DFT results

r2SCAN+rVV10 predicts that Sc3GeTe2 (Fddd) has an equilibrium crystal shape (ECS) elongation of 1.01, a degree of flatness of the equilibrium particle shape of 1.01, a largest {hkl} Wulff area fraction of 66 %, a mean surface energy of the equilibrium morphology of 0.73 J/m2, a formation energy of a 5 nm nanoparticle of -1.123 eV per atom and an equilibrium morphology sphericity of 0.81.